First-principles data

Within HSE, interstitial O (O(i)) in HfTi3O8 (P-1) is found to have an ε(2+/1+) − Ev of 0.77 eV, an Ec − ε(2+/1+) of 3.29 eV, an ε(1+/0) − Ev of 1.17 eV, an Ec − ε(1+/0) of 2.89 eV, an ε(0/2−) − Ev of 2.29 eV and an Ec − ε(0/2−) of 1.77 eV.
Within r2SCAN+U+rVV10, Rb3Cr2Cl7 (I4/mmm) is found to have a Cr 3d PDOS at EF (states/eV/Cr atom) of 0.65 and a Cl 3p PDOS at EF (states/eV/Cl atom) of 0.050.
Within r2SCAN+rVV10, cubic Laves phase MgCu2 (111) on a cubic BaF2 (111) substrate is found to have a shortest distance across the interface of 2.00 angstrom and an interface dipole of 1.66 eV.
ScHf2Fe4Ge4 (Immm) was studied in r²SCAN, where its g(EF) equals 0.44 per eV per atom.
Within r2SCAN+rVV10 with HSE06 band edges, tetragonal CuGaTe2 (110) deposited on cubic InP (110) is found to have a valence band offset Ev(CuGaTe2) − Ev(InP) of 0.66 eV.
Ca6RhPt (Amm2) was studied in r2SCAN+rVV10, where its bare intraband plasma frequency ħω_p equals 2.76 eV, its smallest principal value of unscreened ħω_p equals 2.40 eV, its lowest-energy plasmon equals 9.58 eV, its −ε1/ε2 at 633 nm equals 0.68, its fraction of incident sunlight absorbed by an opaque specimen equals 39 % and its T_vis of a 10 nm film equals 44 %.
Within r2SCAN+rVV10, Rb2Na2BaBi2 (R-3m) is found to have an abs(CQ) for Na of 2.30 MHz, a highest pure quadrupole resonance frequency of sodium of 1.15 MHz, a principal component of the electric field gradient at the barium site of 4.34 ×10²¹ V/m², a Ba quadrupolar asymmetry parameter ηQ of 0.00, an abs(CQ) for Ba of 24.8 MHz and a highest pure quadrupole resonance frequency of barium of 12.4 MHz.
Within r²SCAN, La2Sn3 (P4/mbm) is found to have a number of 5d electrons per lanthanum atom in filled states of 2.1, a DOS-weighted average of E − EF over occupied La 5d states of -2.13 eV, a number of 4f electrons per lanthanum atom in filled states of 0.1, a DOS-weighted average of E − EF over occupied La 4f states of -1.47 eV, a number of 5s electrons per tin atom in filled states of 1.4 and a DOS-weighted average of E − EF over occupied Sn 5s states of -7.27 eV.